First-principles data

Ag₁₆Ga₇AlB₈S₃₂ in I4̄, no. 82
functional: r²SCANh
conventional cell volume: 2395 Å³
number of formula units Z: 2
volume per atom: 18.71 Å³

Sr3SnTe4 in Cm
functional: r²SCAN+rVV10
conventional cell volume (48 atoms): 1737 Å³
volume per atom: 36.19 Å³

Rb₅HBr₃F in Cm, no. 8
functional: r2SCAN
unit-cell volume (Z = 2): 695.9 Å³

NaCoP₂O₇ in C2, no. 5
functional: PBE+U
cell volume (22 atoms): 247.3 Å³

indium niobate in Cmmm, no. 65
functional: PBEsol
unit cell volume (12 atoms): 148.0 Å³

stibnite-type bismuth sulfide
functional: r²SCAN+rVV10
volume of the unit cell: 501.8 Å³
number of formula units Z: 4

Pt₃Cd₇ in Imm2, no. 44
functional: r2SCAN
unit cell volume: 1762 Å³
number of atoms in the cell: 80
volume per atom: 22.03 Å³

Na₂Ho₂B₂TeO₁₀ in P2₁/c, no. 14
functional: r2SCAN
conventional cell volume: 404.9 Å³
number of formula units Z: 2

BaFe₂Ge₂ in I4/mmm, no. 139
functional: r²SCAN+rVV10
unit-cell volume (Z = 2): 210.5 Å³

ZrMn4Ga8 in I4/mmm
functional: r2SCAN
unit-cell volume (26 atoms): 390.0 Å³

Li₄SrAs₂ in R3̄m, no. 166
functional: PET-OMAD-S+D3(BJ) (machine-learned potential)
unit-cell volume (hexagonal axes, 21 atoms): 368.2 Å³

Nd3AlSe6 in Cmc21
functional: r²SCAN+rVV10
unit cell volume (40 atoms): 1114 Å³

CdHg₃SeTe₃ in Amm2, no. 38
functional: HSE03
volume of the unit cell: 544.3 Å³
number of atoms in the cell: 16

Pb5SnS4Se2 in P-3m1
functional: HISS
conventional cell volume: 322.9 Å³
number of formula units Z: 1

Rb₃Ag₂AuCl₆ in C2/m, no. 12
functional: PBEsol
unit cell volume (Z = 2): 1001 Å³

SrCO3 in Ama2
functional: r²SCAN+D4
volume of the conventional unit cell: 276.6 Å³
number of formula units Z: 4
volume per atom: 13.83 Å³

wolframite-type zinc molybdate
functional: HSE06
unit cell volume: 132.2 Å³
number of atoms in the cell: 12
volume per atom: 11.01 Å³

Ta₂WMn in P4/mmm, no. 123
functional: PBEsol
volume of the conventional unit cell (Z = 1): 61.28 Å³
volume per atom: 15.32 Å³

tetragonal thallium indium ditelluride in I4/mcm, no. 140
functional: r2SCAN
cell volume: 546.0 Å³
number of atoms in the cell: 16

Hf₂SiGeO₈ in I4̄m2, no. 119
functional: HSE06
unit-cell volume: 265.6 Å³
number of formula units Z: 2

WMo₃Se₂S₆ in P6̄m2, no. 187
functional: r²SCAN+D4
volume of the conventional unit cell: 225.5 Å³
number of formula units Z: 1
volume per atom: 18.79 Å³

Al₄Si₂C₅ in R3̄m, no. 166
functional: r²SCAN+rVV10
cell volume V (hexagonal axes, Z = 3): 363.3 Å³
volume per atom: 11.01 Å³

MoSi2-type Au₂Al in I4/mmm, no. 139
functional: PBEsol
volume of the unit cell (6 atoms): 96.65 Å³

SnSiO₄ in C2, no. 5
functional: PBE
unit-cell volume: 449.5 Å³
number of formula units Z: 4
volume per atom: 18.73 Å³

rocksalt zirconium nitride in Fm3̄m, no. 225
functional: revPBE
volume of the conventional unit cell: 98.18 Å³
number of atoms in the cell: 8

Cd₂Sn₂HgTe₅ in Cm, no. 8
functional: r2SCAN
conventional cell volume (Z = 2): 592.3 Å³

Zn2InO2(PO4) in C2/c
functional: r2SCAN
cell volume V (40 atoms): 464.8 Å³
volume per atom: 11.62 Å³

Pd4Au4Ge in I4/mmm
functional: HSE06
cell volume V: 293.2 Å³
number of atoms in the cell: 18

CrGeO2 in R-3m
functional: r2SCAN
conventional cell volume (hexagonal axes): 142.3 Å³
number of formula units Z: 3

CuSnO₂ in P4mm, no. 99
functional: rev-vdW-DF2
volume of the unit cell (4 atoms): 64.02 Å³
volume per atom: 16.00 Å³

PdCu₂ in C2/m, no. 12
functional: PBEsol
unit cell volume (12 atoms): 149.9 Å³
volume per atom: 12.49 Å³

HgZnS2 in R3m
functional: Stillinger-Weber (force field)
unit cell volume (hexagonal axes): 267.8 Å³
number of formula units Z: 3
volume per atom: 22.31 Å³